DFT results

## Sr2CoSbO6 in I4/m, tetragonal
PET-OMat-S (machine-learned potential) results
remark: not the ground state
cell volume (20 atoms): 254.9 Å³

## Ba4SSe3 in P4/mmm, tetragonal
HSE03 results
cell volume: 285.3 Å³
number of atoms in the cell: 8
volume per atom: 35.67 Å³

## SrZnSi2O6 in C2/c, monoclinic
rigid-ion Morse (force field) results
cell volume: 468.5 Å³
number of formula units Z: 4
volume per atom: 11.71 Å³

## CdGeN2 in Pna2_1, orthorhombic
r2SCAN meta-GGA results
cell volume (Z = 4): 209.9 Å³

## CdMnTe2 in P3m1
GGA-PBE results
remark: not the ground state
cell volume: 135.2 Å³
number of atoms in the cell: 4

## rock-salt YTe in Fm-3m, cubic
r2SCAN meta-GGA results
cell volume: 234.4 Å³
number of formula units Z: 4

## Hf3ZrC3N in Pm-3m
r2SCAN meta-GGA results
cell volume (8 atoms): 99.28 Å³

## NaGeTaO5 in C2/c, monoclinic
r2SCAN+rVV10 results
cell volume (Z = 4): 404.5 Å³
volume per atom: 12.64 Å³

## HfZrSi2C4 in P3m1
PET-OMat-S (machine-learned potential) results
cell volume (8 atoms): 107.0 Å³

## Hg3STe2 in Cc, monoclinic
r2SCAN meta-GGA results
cell volume: 769.1 Å³
number of atoms in the cell: 24

## MAX-phase V2GaC
r2SCAN meta-GGA results
cell volume (Z = 2): 94.16 Å³

## Ge3Si3N8 in Pm
PET-OMat-S (machine-learned potential) results
cell volume: 162.7 Å³
number of formula units Z: 1